First-principles data

Crystal; Space group; Method; Result
Mo2Ba4SO7; C2/m; HSE06 hybrid DFT; "unit-cell volume 465.0 Å³; number of atoms in the cell 28"
La2NBi; P4/nmm; rev-vdW-DF2; "unit-cell volume 224.7 Å³; number of atoms in the cell 8"
Cs4HSeBr; I4mm; r2SCAN+rVV10; "unit-cell volume 565.3 Å³; number of formula units Z 2"
Ge3S2Se; Cmcm; DFT (PBEsol); "unit-cell volume 478.0 Å³; number of formula units Z 4; volume per atom 19.92 Å³"
LaSiBr; P-3m1; r2SCAN+D4; "unit-cell volume (6 atoms) 167.3 Å³; volume per atom 27.88 Å³"
YLa3Sb4Te4; Cm; r2SCAN+rVV10; unit-cell volume (24 atoms) 729.6 Å³
ζ-V2O5; C2/m; r2SCAN meta-GGA; "unit-cell volume 523.7 Å³; number of formula units Z 6; volume per atom 12.47 Å³"
Cd2MgCaBa2P2As2; Cm; r2SCAN meta-GGA; unit-cell volume (20 atoms) 527.6 Å³
Hg2SSe; Pmc21; DFT (PBEsol); "unit-cell volume (8 atoms) 217.9 Å³; volume per atom 27.24 Å³"
CuBaGe; Pnma; r2SCAN meta-GGA; "unit-cell volume 316.2 Å³; number of atoms in the cell 12"
Sn2AuPd; P-3m1; DFT (PBEsol); "unit-cell volume 84.97 Å³; number of atoms in the cell 4; volume per atom 21.24 Å³"
InGa2BN4; R3m; DFT (PBEsol); "unit-cell volume (hexagonal axes) 263.1 Å³; number of atoms in the cell 24"